Computed values

WC run on Cs2RbGaF6 (C2/m) (remark: doubtful: it includes the strain energy of another functional's geometry) finished: formation energy = -3.0 eV/atom
r2SCAN+rVV10 run on Ba2AgAuP2 (P-6m2) finished: sunlight absorbed by an opaque piece = 63 %, daylight through a 10 nm film = 28 %, width of hyperbolic range = 0.00 eV, mean interband ε2 from 800 to 2500 nm = 4.2
r2SCAN+rVV10 run on Er5C2Br9 (P2_1/c) finished: mean electron effective mass = 6.40 m_e
r2SCAN+U run on FeAl2O4 (P1) finished: effective density of valence states at 300 K = 1.7e+20 per cm³, distance to the next valence band of its spin = 0.25 eV, distance to the valence top of the other spin = 0.12 eV